Computed values

* ULi3S4 (I4/mmm, No. 139): DFT (r2SCAN) magnitude of the spin contribution to the uranium magnetic moment in the presence of SOC 1.07 μ_B
* strontium mononitride (SrN) (C2/m), at 300 K: DFT (r2SCAN) phonon thermal conductivity 4.6 W/(m K), isotope-pure lattice thermal conductivity (LTC) 4.6 W/(m K), lattice thermal conductivity of a polycrystal with 100 nm grains 3.2 W/(m K), lattice thermal diffusivity α$_L$ 2.7 mm²/s, isochoric heat capacity per unit volume 1.69 MJ/(m³ K)
* double perovskite Ba2CoWO6: r²SCAN+U lattice vibrational free energy at 50 K 56 meV/atom, lattice vibrational free energy at 100 K 54 meV/atom, lattice vibrational free energy at 200 K 42 meV/atom, lattice vibrational free energy at 298 K 22 meV/atom, lattice vibrational free energy at 600 K -78 meV/atom, lattice vibrational free energy at 1000 K -267 meV/atom
* Tl$_3$Cd$_2$NiF$_9$ (P$\bar{3}$m1): r²SCAN+U EFG tensor eigenvalue V$_{zz}$ for Cd -0.40 ×10²¹ V/m², (V$_{xx}$ − V$_{yy}$)/V$_{zz}$ at the Cd site 0.03, EFG tensor eigenvalue V$_{zz}$ for Ni 0.015 ×10²¹ V/m², (V$_{xx}$ − V$_{yy}$)/V$_{zz}$ at the Ni site 0.09, Ni quadrupolar coupling magnitude 0.059 MHz, highest-frequency Ni NQR line 0.029 MHz
* thiourea phase V (CH$_4$N$_2$S): r²SCAN+rVV10 density of states effective mass for electrons 2.8 mₑ, N$_C$ (300 K) 1.2e+20 per cm³, energy offset of the second conduction band from the first 0.00 eV, hole effective mass m$_h$* 1.3 mₑ, hole density-of-states effective mass 4.0 mₑ, N$_v$ at 300 K 2e+20 per cm³
* V$_3$Te$_4$Se$_2$ (C2/m): r²SCAN+rVV10 magnetization M 0.5 Bohr magnetons per atom
* TiTaMoGa(001) surface (P4mm), Ti-terminated, with Mo beneath: DFT (r2SCAN) work function φ 3.5 eV
* Cu$_5$Ge (R32): DFT (r2SCAN) mean Bader charge on copper atoms 0.01 e, mean Bader charge on germanium atoms -0.05 e
* Y$_2$In$_3$PuTe$_6$ (C2/m): r²SCAN+rVV10 effective hole mass along a direction tilted 5° from the c axis 0.58 mₑ, hole effective mass at 5° from the a* axis 1.0 mₑ, effective hole mass parallel to b 1.2 mₑ
* Mo$_3$Fe$_8$Ir (P3m1): DFT (r2SCAN) stiffness matrix element C$_{11}$ 310 GPa, stiffness matrix element C$_{12}$ 117 GPa, stiffness matrix element C$_{13}$ 139 GPa, stiffness matrix element C$_{33}$ 339 GPa, stiffness matrix element C$_{44}$ 70.4 GPa, stiffness matrix element C$_{14}$ 2.7 GPa
* Nd$_2$CuGe$_2$O$_8$ (Cm): r²SCAN+U mean Bader charge on neodymium atoms 2.28 e, mean Bader charge on copper atoms 1.16 e, mean Bader charge on germanium atoms 2.45 e, mean Bader charge on oxygen atoms -1.33 e
* TaSi (Pnma), -0.5% uniaxial strain along [001]: DFT (r2SCAN) density of states N(E) averaged over approximately E$_F$ ± 0.2 eV 0.467 states/eV per atom, E$_{strain}$ 0.424 meV/atom, longitudinal stress in uniaxial tension (+) or compression (−) -1.810 GPa
* Ti2Zn2In (Cmmm): DFT (r2SCAN) L* (CIELAB colour) 76, CIELAB a* (+ red, − green) 0.00, b* (CIELAB color) 6, C*$_{ab}$ 6
* PtVO$_4$ (I4$_1$md): DFT (r2SCAN) number of electrons in occupied 5d states per Pt atom 7.5, centre of gravity of the occupied Pt 5d states with respect to the top of the valence band -4.37 eV, number of electrons in occupied 3d states per V atom 3.0, centre of gravity of the occupied V 3d states with respect to the top of the valence band -3.21 eV, number of electrons in occupied 2p states per O atom 4.9, centre of gravity of the occupied O 2p states with respect to the top of the valence band -4.37 eV
* TaRu5Al4 (P4/mmm): TM density of states N(E) averaged over approximately E$_F$ ± 0.2 eV 0.596 states/eV per atom
* PtSnV2Se8 (C2/m), sheet, 1 layer: r²SCAN+D3(BJ) density of states N(E) averaged over approximately E$_F$ ± 0.2 eV 0.275 states/eV per atom, spin polarization near E$_F$ 72.29 %, maximum spin magnetic moment on a single atom 1.327 μ_B